First-principles data

At the HSE06+SOC level, free holes in Sr$_{2}$BiV$_{3}$O$_{11}$ (space group P$\bar{1}$, No. 2) (remark: The holes are so heavy that they may hop rather than move in bands, which the calculation assumes) shows a Seebeck coefficient α for a doping density of 1e+18/cm³ at 600 K of 720 uV/K, a Seebeck coefficient α for a doping density of 1e+19/cm³ at 600 K of 521 uV/K, a Seebeck coefficient α for a doping density of 1e+20/cm³ at 600 K of 322 uV/K and a Seebeck coefficient α for a doping density of 1e+21/cm³ at 600 K of 114 uV/K.
At the r2SCAN+U shifted to the HSE06 gap level, RbCo(SO$_{4}$)$_{2}$ (space group C2/m, No. 12) shows a zero-frequency electronic refractive index of 1.79, an electronic part of the relative permittivity (ε$_{el}$) of 3.21, a refractive index at 589 nm of 1.95, an optical birefringence (λ → ∞) of 0.087, an optical birefringence at 589 nm of 0.150 and a lowest photon energy with direct absorption coefficient α$_{dir}$ ≥ 1 μm⁻¹ of 2.58 eV.
At the r2SCAN+rVV10 level, SrIr$_{4}$Bi$_{12}$ (space group Im$\bar{3}$, No. 204) shows an unscreened free-carrier plasma energy ħω_p of 2.42 eV, a first (lowest) plasmon energy of 14.65 eV, a solar absorptivity of the opaque material of 43 %, a T$_{vis}$ of a 10 nm film of 15 % and an average interband contribution to Im(ε) in the 800–2500 nm range of 27.
At the r2SCAN+D3 level, beta-LiGaO$_{2}$ shows an elastic stiffness coefficient c$_{33}$ of 166 GPa, an elastic stiffness coefficient c$_{44}$ of 53.2 GPa and an elastic stiffness coefficient c$_{66}$ of 53.5 GPa.
According to BEEF-vdW, Fe$_{3}$PdB$_{2}$ (space group Fmm2, No. 42) has a mean atomic volume of 10 Å3/atom.
According to HISS, HfTi$_{2}$S$_{4}$Se$_{2}$ (space group P$\bar{3}$m1, No. 164) has a calculated E$_{g}$ (direct) of 1.210 eV.
At the r2SCAN+rVV10 level, (NO$_{2}$)B$_{2}$F$_{7}$ (space group C2/c, No. 15) shows a calculated minimum direct band gap of 4.50 eV.
At the r2SCAN+rVV10 level, Li$_{2}$InGaSe$_{4}$ (space group I$\bar{4}$, No. 82) shows a hole effective mass m$_{h}$* in the (001) plane of 0.99 m_0 and a hole effective mass along the c axis of 0.80 m_0.
According to r2SCAN, Sc$_{4}$PdAg (space group F$\bar{4}$3m, No. 216) has a per-atom electron population of the occupied Sc(3d) states of 1.8, a mean energy of the filled scandium 3d states measured from the Fermi level of -1.32 eV, a per-atom electron population of the occupied Pd(4d) states of 9.2, a mean energy of the filled palladium 4d states measured from the Fermi level of -3.87 eV, a per-atom electron population of the occupied Ag(4d) states of 9.7 and a mean energy of the filled silver 4d states measured from the Fermi level of -5.39 eV.
According to r2SCAN+U, CeB$_{4}$O$_{6}$(OH)$_{2}$Cl (space group Cc, No. 9) has a root mean square displacement (RMSD) of B along the crystallographic a axis at 298 K of 0.067 Å, a square root of the b-axis mean-square displacement of B at 298 K of 0.066 Å, a √⟨u_c²⟩ of B at 298 K of 0.089 Å, a root mean square displacement (RMSD) of O along the crystallographic a axis at 298 K of 0.080 Å, a square root of the b-axis mean-square displacement of O at 298 K of 0.077 Å and a √⟨u_c²⟩ of O at 298 K of 0.103 Å.
According to r2SCAN+rVV10, Sc$_{6}$Sn$_{2}$N (space group P$\bar{3}$m1, No. 164) (remark: doubtful: it includes the strain energy of another functional's geometry) has a formation enthalpy of -1.0 eV atom⁻¹.
At the HSE06 level, mobile electrons in TbRuAsO (space group P4/nmm, No. 129) shows a Seebeck coefficient α for a doping density of 1e+18/cm³ at 900 K of 4 uV/K, a Seebeck coefficient α for a doping density of 1e+19/cm³ at 900 K of 4 uV/K, a Seebeck coefficient α for a doping density of 1e+20/cm³ at 900 K of 4 uV/K and a Seebeck coefficient α for a doping density of 1e+21/cm³ at 900 K of 7 uV/K.